Within r2SCAN, Er₂Ni₂Pb (Cmmm, #65) is found to have a plasma frequency of 4.74 eV, a Fermi velocity v_F (rms) of 5.52 ×10⁵ m/s, an electrical resistivity times electron MFP of 13.3 ×10⁻¹⁶ Ω m², a minimum plasma frequency of 2.65 eV, a largest principal value of ω_p of 5.66 eV and a best-axis ρλ of 10.4 ×10⁻¹⁶ Ω m².
V₄Ru₃Rh (P4/mmm, #123) was studied in r2SCAN (remark: metallic, and in good metals electrons carry most of the heat), where its K/μ equals 2.92, its longitudinal elastic wave velocity (v_l) equals 6.19 km s⁻¹, its sound velocity v_T (shear mode) equals 3.00 km s⁻¹, its average elastic wave velocity v_m equals 3.37 km s⁻¹, its characteristic Debye temperature Θ equals 421 K and its theoretical minimum κ_L equals 1.2 W m-1 K-1.